DFT results

DFT (r2SCAN) predicts that Al2Hf6O (Fm-3m) (remark: the crystal is unstable) has an energy given off on taking up solid Mg of 2.03 eV per Mg atom. DFT (r2SCAN) gives Sc2NbMoC3H (R3m) an energy given off on taking up solid Mg of 0.00 eV per Mg atom and a mass that the first step takes up as Mg of 0.0 %.